At the HSE06+D3 level, a 2D sheet of PdP₂S₆ (C2) (3 layers) shows a cleaving energy of 0.23 J/m².

At the rVV10 level, a 2D sheet of MnAsS₄ (C2/m) (1 layer) shows a cleaving energy of 0.40 J/m².

At the r2SCAN+D3(BJ) level, a 2D sheet of InAlS₂Se (Cmc2₁) (2 layers) shows a cleaving energy of 0.28 J/m².

At the rVV10 level, a 2D sheet of Be₂H₃BO₅ (P1) (3 layers) shows a cleaving energy of 2.96 J/m².

According to r2SCAN+D3(BJ), a 2D sheet of ordered Hf₀.₇₅Ti₀.₂₅Se₂ (R-3m) (2 layers) has a cleaving energy of 0.33 J/m².

According to rVV10, a 2D sheet of PtTeSe₄ (P-1) (3 layers) has a cleaving energy of 0.48 J/m².

At the PET-MAD-S 1.6+D3(BJ) (machine-learned potential) level, a 2D sheet of TeAsCl (P3m1) (2 layers) shows a cleaving energy of 0.51 J/m².

At the DFT (LDA) level, a 2D sheet of CaSn₂O₃ (Pnma) (1 layer) shows a cleaving energy of 0.32 J/m².

At the r2SCAN+D3(BJ) level, a 2D sheet of ZrTeS₄ (C2/m) (2 layers) shows a cleaving energy of 0.32 J/m².

According to rVV10, a 2D sheet of LaFAt₂ (R3m) (1 layer) has a cleaving energy of 0.31 J/m².

At the r2SCAN+rVV10 level, a 2D sheet of GeTe (P3m1) (2 layers) shows a cleaving energy of 0.32 J/m².

According to vdW-DF-cx, a 2D sheet of HgIrCl₆ (C2) (2 layers) (remark: doubtful) has a cleaving energy of 0.33 J/m².

According to r2SCAN+rVV10, a 2D sheet of CoCl₃ (R-3) (2 layers) has a cleaving energy of 0.25 J/m².

At the MACE-MPA-0+D3(BJ) (machine-learned potential) level, a 2D sheet of Sn₃S₄Se₂ (R3) (3 layers) shows a cleaving energy of 0.37 J/m².

At the r2SCAN+D3(BJ) level, a 2D sheet of ordered SnS₀.₅Se₁.₅ (R-3m) (2 layers) shows a cleaving energy of 0.28 J/m².

According to r2SCAN+D3(BJ), a 2D sheet of Ta₂Pt₃S₂Se₈ (C2/m) (1 layer) has a cleaving energy of 0.44 J/m².